First-principles data

the relaxation of a second structure type (r2SCAN) run on chalcopyrite SnMgAs2 (I-42d) finished: DFT band gap change on transformation to the α-NaFeO2-type structure = -0.98 eV, volume difference of the α-NaFeO2-type polymorph relative to the original structure = -20.4 %